Computed values

| crystal | space group | method | remark | formation energy [eV per atom] | experimental value |
|---|---|---|---|---|---|
| MgSb₂ | I4₁22 | r2SCAN | - | -0.26 | - |
| NpO₆ScSr₂ | P2₁/c | r2SCAN+U | - | -3.49 | - |
| Co₄Pd | R3̄m | MACE-MPA-0 (machine-learned potential) | - | 0.09 | - |
| AgAuCl₅FRb₂ | Fmm2 | HSE06 | - | -1.24 | - |
| CoFe₅Ge₂ | Pn3̄m | r2SCAN | - | -0.06 | - |
| Cu₂InPd₄Y | R3̄m | HSE06 | doubtful: it includes the strain energy of another functional's geometry | -0.65 | - |
| Pb₅SrTe₆ | P3̄1m | N12 | - | -0.49 | - |
| Cu₄GaLa₂SnZn₂ | C222 | PBEsol | - | -0.33 | - |
| AlCo₄Ga₅Pt₂ | I4/mmm | SevenNet-l3i5 (machine-learned potential) | - | -0.43 | - |
| HfS | I41md | PBEsol | - | -1.64 | - |
| Ac₂MgMnS₆ | P2₁/c | r2SCAN | - | -1.81 | - |
| PtSi₂Zr₂ | P4/mbm | r2SCAN | - | -1.08 | - |
| Al₃HfRh₄ | R3̄m | r2SCAN | - | -1.09 | - |
| Th₅Y | P3̄m1 | LDA | - | 0.00 | - |
| PRhZr | Pnma | r2SCAN | - | -1.40 | - |
| B2 cobalt monosilicide | - | LDA | - | -0.54 | CoSi (FeSi type, P213): formation enthalpy -24 kcal/mol |